Computed values

Crystal & Symmetry & Method & Elastic constant (C11) [GPa] & Elastic constant (C12) [GPa] & Elastic constant (C13) [GPa] & Elastic constant (C22) [GPa] & Elastic constant (C23) [GPa] & Elastic constant (C33) [GPa] \\
\hline
CoRhF$_6$ & C2, no. 5 & r2SCAN+U & 95.2 & 43.1 & 55.6 & 107 & 55.9 & 125 \\